First-principles data

We ran r²SCAN+rVV10 on Na₂TlSn₂Cl₇ (Imm2, orthorhombic) and found that its shortest Sn–Cl bond length is 2.56 Å, its shortest Na–Cl bond length is 2.79 Å and its shortest Tl–Cl bond length is 3.22 Å.